Calculated properties

| Compound | Symmetry | Theory | Remark | Result |
|---|---|---|---|---|
| B2 ScPt | Pm-3m | r2SCAN meta-GGA | - | intermediate principal plasma energy normalized to the largest 1; average interband ε_2 from 800 to 2500 nm 5.8; volume-normalized absorption cross-section of a small spherical particle in water, averaged over λ = 700–1350 nm 5.4 μm² per μm³; volume-normalized absorption cross-section of a small spherical particle in water, averaged over λ = 400–700 nm 32.8 μm² per μm³ |
| NaHg | No. 221 | r2SCAN meta-GGA | - | intermediate principal plasma energy normalized to the largest 1 |
| sylvanite AgAuTe₄ | - | r2SCAN+rVV10 | only rough, in a semimetal | intermediate principal plasma energy normalized to the largest 0.97 |
| Li₄Au₂InSn | No. 160 | r2SCAN meta-GGA | - | intermediate principal plasma energy normalized to the largest 1 |
| Na₅CN₂ | No. 166 | r2SCAN meta-GGA | - | intermediate principal plasma energy normalized to the largest 1 |